Computed values

At the r2SCAN+U level, MgV₂O₁₀P₂ in C2/m, monoclinic shows a conventional cell volume of 350.7 Å³, a number of formula units Z of 2 and a volume per atom of 11.69 Å³.
At the r2SCAN+rVV10 level, Sr2LaInO in P4/mmm shows a conventional cell volume of 134.8 Å³ and a number of formula units Z of 1.
At the HSE06 hybrid DFT level, Al₆Si₅ in R3̄c, rhombohedral shows a unit cell volume (hexagonal axes, 66 atoms) of 1260 Å³.
According to r2SCAN meta-GGA, LuPb3 in Pm-3m has a unit cell volume (4 atoms) of 112.4 Å³.